Computed values

crystal & space group & case & method & remark & Seebeck coefficient at 900 K (doping 1e+18 per cm³) [μV/K] & Seebeck coefficient at 900 K (doping 1e+19 per cm³) [μV/K] & Seebeck coefficient at 900 K (doping 1e+20 per cm³) [μV/K] & Seebeck coefficient at 900 K (doping 1e+21 per cm³) [μV/K] \\
\hline
CaSc$_2$TiO$_6$ & R3, #146 & hole-type charge carriers & r2SCAN with spin–orbit coupling & - & 868 & 670 & 472 & 275 \\
Rb$_2$H$_7$P$_3$O$_9$ & P$\bar{1}$, #2 & free carriers (electrons) & HSE06 with spin–orbit coupling & - & -695 & -496 & -298 & -102 \\
SnO & Cmce, #64 & free carriers (electrons) & r2SCAN with spin–orbit coupling & - & -633 & -435 & -244 & -96 \\
BaLaCuO3 & Cmcm & electrons & HSE06 with spin–orbit coupling & - & -703 & -504 & -306 & -113 \\
LiHoS$_2$ & R$\bar{3}$m, #166 & free carriers (electrons) & hybrid DFT (HSE06) & - & -653 & -455 & -261 & -100 \\
CdSiSb$_2$ & I$\bar{4}$2d, #122 & free carriers (electrons) & r2SCAN with spin–orbit coupling & The undoped crystal's own electrons and holes change the coefficient by 10 μV/K or more up to 10¹⁸ per cm³ at 900 K, and the second set's often at heavier doping and lower temperature too. Those values hang on the gap, and on giving electrons and holes the same relaxation time. r2SCAN usually makes a gap too narrow. HSE06 gives these bands a gap of 0.84 eV & -376 & -373 & -225 & -99 \\
half-Heusler TiPdSn & - & hole-type charge carriers & HSE06 with spin–orbit coupling & - & -29 & 323 & 382 & 197 \\
SbF$_5$ & C2/c, #15 & free carriers (electrons) & r2SCAN with spin–orbit coupling & - & -617 & -419 & -228 & -81 \\